Computed values

cubic Cl6Cs2Pd (Fm-3m)
functional: r²SCAN+rVV10
mean Bader basin volume V_Bader of Cs: 34.5 Å3
mean Bader basin volume V_Bader of Pd: 12.6 Å3
mean Bader basin volume V_Bader of Cl: 29.2 Å3

monoclinic Ca2GaO6Tc (P21/c)
functional: r2SCAN
volume per atom: 11 Å3/atom